According to PBEsol, LaSnBi [Cmcm, orthorhombic] has a surface energy of the lowest termination of the easiest face of 0.67 J/m² and a work function of the lowest termination of the easiest face of 3.53 eV.